Simulation summary

At the r2SCAN+rVV10 level, CoIn2Se4 (space group I-4) shows a paramagnetic Curie–Weiss temperature of -75 K.